Computed values

CB electrons in BiSiTe3 (R-3) was studied in HSE06 + SOC, where its maximum S²σ/τ at 300 K for abs(S) ≥ 100 μV/K equals 2.2 ×10¹⁰ W/(m K² s) and its maximum S²σ/τ at 600 K for abs(S) ≥ 100 μV/K equals 9.9 ×10¹⁰ W/(m K² s). CB electrons in tungstenite (tungsten disulfide) (P63/mmc) was studied in r2SCAN + SOC (remark: The undoped crystal's own electrons and holes change the coefficient by 10 μV/K or more up to 10¹⁸ per cm³ at 900 K, and the second set's often at heavier doping and lower temperature too. Those values hang on the gap, and on giving electrons and holes the same relaxation time. r2SCAN usually makes a gap too narrow. HSE06 gives these bands a gap of 1.51 eV), where its maximum S²σ/τ at 300 K for abs(S) ≥ 100 μV/K equals 22 ×10¹⁰ W/(m K² s). Positive charge carriers (holes) in Na2PtS2 (Cmc21) was studied in HSE06 + SOC, where its largest ratio of power factor to scattering time at 300 K equals 32 ×10¹⁰ W/(m K² s), its largest ratio of power factor to scattering time at 600 K equals 61 ×10¹⁰ W/(m K² s) and its largest ratio of power factor to scattering time at 900 K equals 76 ×10¹⁰ W/(m K² s). Electrons in Ca6Sn2NF (Fm-3m) was studied in r2SCAN + SOC (remark: The undoped crystal's own electrons and holes change the coefficient by 10 μV/K or more up to 10¹⁸ per cm³ at 600 K and up to 10¹⁹ at 900 K, and the second set's often at heavier doping and lower temperature too. Those values hang on the gap, and on giving electrons and holes the same relaxation time. r2SCAN usually makes a gap too narrow. HSE06 gives these bands a gap of 0.51 eV), where its largest ratio of power factor to scattering time at 300 K equals 4.6 ×10¹⁰ W/(m K² s), its largest ratio of power factor to scattering time at 600 K equals 13 ×10¹⁰ W/(m K² s) and its largest ratio of power factor to scattering time at 900 K equals 22 ×10¹⁰ W/(m K² s).